First-principles data

GeTe in No. 62 was studied in r2SCAN+rVV10, where its magnetic moment equals 0.00 μB/formula unit. SrEuFe4P4 in No. 123 was studied in r2SCAN meta-GGA, where its magnetic moment per formula unit equals 0.00 μB. Within r2SCAN+rVV10, MgGa2SnN4 in Pmn21 is found to have a magnetic moment of 0.00 μB/formula unit. Within r2SCAN+rVV10, α-Mg3Bi2 in P-3m1 is found to have a magnetic moment of 0.00 μB per formula unit. Co5NiSi6 in C2/m was studied in r2SCAN meta-GGA (remark: another spin order may be lower), where its net moment equals 3.28 μB per formula unit. Within HSE06 hybrid DFT, In2Mn2N3Cl3 in No. 187 (remark: another spin order may be lower) is found to have a magnetic moment of 7.25 μB per formula unit. MgZn2Te3 in No. 144 was studied in r2SCAN+rVV10, where its total magnetic moment equals 0.00 μB/formula unit. Within r2SCAN+rVV10, CsIn3Br4 in No. 59 is found to have a total magnetic moment of 0.00 μB per formula unit. Within r2SCAN meta-GGA, Cu3GaO6 in No. 164 is found to have a magnetic moment of 0.00 μB/formula unit. Li2CaPb in Fm-3m was studied in r2SCAN+rVV10, where its magnetic moment per formula unit equals 0.00 μB. Sr2MnTiO6 in Fm-3m was studied in r2SCAN meta-GGA, where its net magnetic moment equals 0.00 μB/formula unit. Within r2SCAN+U, InGaNpCl6 in No. 102 is found to have a net magnetic moment per formula unit of 0.00 μB. Within r2SCAN meta-GGA, AgFe2GaTe4 in No. 5 (remark: another spin order may be lower) is found to have a net magnetic moment of 7.62 μB/formula unit. Within r2SCAN meta-GGA, Sc2V3Si4 in No. 14 is found to have a total spin moment of 0.00 μB/formula unit. Within r2SCAN+U, Cs4Mn3F12 in No. 10 (remark: the magnetic order is undecided) is found to have a net moment of 3.00 μB/formula unit. Within B3LYP, cubic VO (remark: in its own antiferromagnetic order) is found to have a magnetic moment of 0.00 μB/formula unit. Within DFT (PBEsol), CoNiCu in P3m1 (remark: other calculations of this phase find no net moment) is found to have a magnetic moment of 2.20 μB/formula unit. Within OFR2, TiV3SSe7 in Pm (remark: another spin order may be lower) is found to have a total magnetic moment of 3.14 μB per formula unit. Rh3Ni in No. 139 was studied in r2SCAN meta-GGA, where its net moment equals 1.80 μB per formula unit. Within r2SCAN meta-GGA, Rb2KFeF6 in No. 225 is found to have a net magnetic moment per formula unit of 0.00 μB. Within r2SCAN meta-GGA, Ru2Co5Ni in No. 123 (remark: another spin order may be lower) is found to have a magnetic moment of 10.25 μB/formula unit. Within r2SCAN meta-GGA, LuGe7Te2 in No. 164 is found to have a total spin moment of 0.00 μB per formula unit. Cs2CuGaI6 in No. 6 was studied in r2SCAN+rVV10, where its total magnetic moment equals 0.00 μB per formula unit. Within HISS, MnCo4Al3 in No. 166 (remark: another spin order may be lower) is found to have a net moment of 8.36 μB/formula unit. Ba3(O2)7 in No. 12 was studied in r2SCAN+rVV10, where its magnetic moment per formula unit equals 8.00 μB. NaMoOCl5 in No. 1 was studied in r2SCAN+rVV10, where its net moment equals 0.00 μB/formula unit. Within r2SCAN meta-GGA, Ga2AlP3 in No. 119 is found to have a net magnetic moment of 0.00 μB per formula unit. Within DFT-LDA, Pb2ZrRuO6 in Pmm2 (remark: another spin order may be lower) is found to have a total spin moment of 0.74 μB per formula unit. Within r2SCAN meta-GGA, Ti7Co6Cu2Sb8 in No. 44 is found to have a total spin moment per formula unit of 0.00 μB. Hg8Cd7RhTe8Se8 in No. 1 was studied in r2SCAN+rVV10, where its net moment equals 0.00 μB/formula unit. Within r2SCAN+rVV10, Sb2Te2S in No. 164 is found to have a magnetic moment of 0.00 μB per formula unit. Ca3Sb in No. 129 was studied in r2SCAN meta-GGA (remark: the magnetic order is undecided), where its total magnetic moment per formula unit equals 0.02 μB.